Sc3CoIn2 [P4/mmm]; HISS; cell volume V (Z = 1) 122.6 Å³
In5AlN6 [P3m1]; GFN1-xTB (tight binding); cell volume V (12 atoms) 198.6 Å³
Ba8Cr7SbF40 [P1, no. 1]; r2SCAN+U; cell volume V (Z = 1) 800.2 Å³
SnHgS2 [R-3m, no. 166]; MACE-MPA-0 (machine-learned potential); cell volume V (hexagonal axes, Z = 3) 332.1 Å³; volume per atom 27.67 Å³
PbCo2TiO6 [R3, no. 146]; CHGNet 0.3.0 (machine-learned potential); cell volume V (hexagonal axes) 348.1 Å³; number of formula units Z 3; volume per atom 11.60 Å³
RbCrSe2 [R-3m, no. 166]; PET-OMat-S (machine-learned potential); cell volume V (hexagonal axes, 12 atoms) 303.6 Å³
SrPdSn3 [I4mm]; HSE; cell volume V (Z = 2) 262.3 Å³
CVMo [P2/m, no. 10]; OFR2; cell volume V 69.44 Å³; number of formula units Z 2
BaSrAu3 [Amm2, no. 38]; r²SCAN; cell volume V 582.2 Å³; number of formula units Z 4; volume per atom 29.11 Å³
V4Cr3Ru [Pmmm, no. 47]; r²SCAN; cell volume V (8 atoms) 103.0 Å³
RbBr3 [R-3m]; r2SCAN+rVV10; cell volume V (hexagonal axes) 400.0 Å³; number of atoms in the cell 12; volume per atom 33.33 Å³
HfSe [P63/mmc, no. 194]; HSE03; cell volume V (Z = 2) 75.42 Å³
HfSnSe4 [Imma, no. 74]; MACE-MPA-0 (machine-learned potential); cell volume V 668.9 Å³; number of formula units Z 4; volume per atom 27.87 Å³
TiTaCo3Ir [R3m, no. 160]; r²SCAN (remark: doubtful); cell volume V (hexagonal axes) 242.8 Å³; number of formula units Z 3
Mg8HgZn3Te12 [P1]; r2SCAN+rVV10; cell volume V (24 atoms) 770.9 Å³
TaPt7 [Fm-3m, no. 225]; PET-MAD-S 1.6 (machine-learned potential); cell volume V (32 atoms) 497.6 Å³